Calculated properties

crystal	space group	method	result
WNbS4	P-6m2	GFN1-xTB (tight binding)	volume of the unit cell 100.8 Å³; number of formula units Z 1; volume per atom 16.80 Å³
Fe3Pt2PdNi6	Pmm2	EAM (force field)	volume of the unit cell (12 atoms) 141.4 Å³
HfNbN2	P-6m2	DFT (PBEsol)	volume of the unit cell 43.60 Å³; number of formula units Z 1; volume per atom 10.90 Å³
Ga4AlPAs4	Cm	CHGNet 0.3.0 (machine-learned potential)	volume of the unit cell 460.4 Å³; number of formula units Z 2